First-principles data

Q: What does r2SCAN give for Rb6Ge2O7 (P21/c)?
A: The mean Bader charge on rubidium atoms is 0.84 e, the mean Bader charge on germanium atoms is 2.36 e and the mean Bader charge on oxygen atoms is -1.39 e.